{"compound": "IrNiSi (iridium nickel silicide)", "space_group": "P4/nmm", "method": "PBEsol", "unit cell volume [Å³]": 73.32, "number of formula units Z": 2}
{"compound": "W-Ni compound WNi₃", "space_group": "P6₃/mmc", "method": "r²SCAN", "cell volume V (8 atoms) [Å³]": 93.23, "volume per atom [Å³]": 11.65}
{"compound": "CuAu-type InGaP₂", "method": "r2SCAN+rVV10", "conventional cell volume (4 atoms) [Å³]": 90.68}
{"compound": "LaTh₄As₅ (lanthanum thorium arsenide)", "space_group": "C2/m", "method": "r²SCAN", "unit cell volume [Å³]": 551.6, "number of atoms in the cell": 20, "volume per atom [Å³]": 27.58}
{"compound": "olivine-type Ca₂GeS₄", "method": "r2SCAN+rVV10", "unit-cell volume (28 atoms) [Å³]": 700.8, "volume per atom [Å³]": 25.03}
{"compound": "Cu-Zn compound CuZn₅", "space_group": "R32", "method": "r2SCAN+rVV10", "conventional cell volume (hexagonal axes, Z = 3) [Å³]": 237.8}
{"compound": "Ca₄Zr₃O₁₀ (calcium zirconium oxide)", "space_group": "I4/mmm", "method": "HISS", "volume of the unit cell (34 atoms) [Å³]": 472.5}
{"compound": "Ti8O13", "space_group": "P-1", "method": "r2SCAN+U+rVV10", "unit cell volume (42 atoms) [Å³]": 458.2}
{"compound": "Li-Pd compound Li₂Pd", "space_group": "P6/mmm", "method": "PBE", "conventional cell volume (Z = 1) [Å³]": 42.36}
{"compound": "K₂ClBr", "space_group": "R-3m", "method": "PBEsol", "conventional cell volume (hexagonal axes) [Å³]": 393.5, "number of formula units Z": 3}
{"compound": "CoTeI", "space_group": "Pmmn", "method": "r2SCAN+rVV10", "cell volume V (6 atoms) [Å³]": 157.7}
{"compound": "Sc-Co-In compound Sc₂CoIn", "space_group": "P4/mmm", "method": "PBEsol", "cell volume V [Å³]": 72.84, "number of formula units Z": 1}
{"compound": "ScNi4Zn", "space_group": "F-43m", "method": "MACE-MPA-0 (machine-learned potential)", "cell volume V (Z = 4) [Å³]": 310.7}
{"compound": "Pt-Ag-Ru compound PtAgRu₆", "space_group": "P2/m", "method": "MACE-MPA-0 (machine-learned potential)", "unit cell volume (8 atoms) [Å³]": 115.9}
{"compound": "EuRhGe₃ (europium rhodium germanide)", "space_group": "I4mm", "method": "PBEsol", "volume of the conventional unit cell [Å³]": 190.3, "number of atoms in the cell": 10}
{"compound": "Mn₂Sc₂O₇ (manganese scandium oxide)", "space_group": "Fd-3m", "method": "r²SCAN", "unit-cell volume [Å³]": 878.2, "number of atoms in the cell": 88}
{"compound": "NaAgBiO3", "space_group": "Pnn2", "method": "r²SCAN", "volume of the conventional unit cell [Å³]": 364.1, "number of formula units Z": 4}
{"compound": "InGa₃P₄ (indium gallium phosphide)", "space_group": "Amm2", "method": "PET-OMat-S (machine-learned potential)", "unit cell volume [Å³]": 355.8, "number of formula units Z": 2, "volume per atom [Å³]": 22.24}
{"compound": "SnPbGe₂ (tin lead germanide)", "space_group": "Pmc2₁", "method": "r²SCAN", "unit cell volume [Å³]": 241.7, "number of atoms in the cell": 8}
{"compound": "θ-dinickel silicide", "space_group": "P6₃/mmc", "method": "PET-OMat-S (machine-learned potential)", "volume of the unit cell [Å³]": 65.68, "number of atoms in the cell": 6}
{"compound": "Ag-In compound Ag₃In₂", "space_group": "P-3m1", "method": "r²SCAN", "volume of the conventional unit cell [Å³]": 107.8, "number of formula units Z": 1, "volume per atom [Å³]": 21.55}
{"compound": "Ba₂Ag₂SeTeF₂", "space_group": "P4mm", "method": "HISS+SOC", "conventional cell volume (Z = 1) [Å³]": 190.7, "volume per atom [Å³]": 23.84}
{"compound": "Sc-Nb-Zn compound ScNbZn₄", "space_group": "F-43m", "method": "r²SCAN", "unit cell volume [Å³]": 378.5, "number of atoms in the cell": 24, "volume per atom [Å³]": 15.77}
{"compound": "NaBiS2", "space_group": "R-3m", "method": "MACE-MPA-0 (machine-learned potential)", "unit cell volume (hexagonal axes) [Å³]": 293.9, "number of formula units Z": 3}